DFT results

- Cd2HgS3 (Cc, No. 9), S_i defect, in the growth environment that most promotes this defect: r²SCAN+rVV10 with HSE06 band edges formation energy with Fermi level in mid gap 1.47 eV
- Ga3Sc6O2(001) surface (I4/mmm, No. 139): r²SCAN+rVV10 work function 3.3 eV
- SrK4P2S8 (Ibam, No. 72): r²SCAN+rVV10 mean Bader basin volume (K) 21.4 Å³, mean Bader basin volume (Sr) 18.9 Å³, mean Bader basin volume (P) 9.9 Å³, mean Bader basin volume (S) 32.4 Å³
- FeNbO4 (C2/m), neutral Nb vacancy, Nb-rich: r²SCAN+U defect formation energy 13.9 eV
- Sn3ZnTi12 (Pmmm, No. 47): r²SCAN field gradient Vzz (Zn) -0.31 ×10²¹ V/m², field gradient's asymmetry (Zn) 0.49, quadrupole coupling size (Zn) 0.925 MHz, highest NQR line (Zn) 0.266 MHz
- stannite SnCdAg2Se4: HSE06 (remark: doubtful: it includes the strain energy of another functional's geometry) energy of formation -0.4 eV per atom [measured: SnCdAg2Se4 (orthorhombic, Cmc21): formation enthalpy = -300.8 kJ/mol (298 K, EMF)]
- MgAg6Ga (P4/mmm): r²SCAN colour CIELAB (L*) 91, colour CIELAB (a*) -3, colour CIELAB (b*) 10, colour CIELAB (C*) 10
- TiCrLaBaO6 (Pmma, No. 51): HSE06 sizes of the largest moments within atomic spheres (Cr) 2.37 μB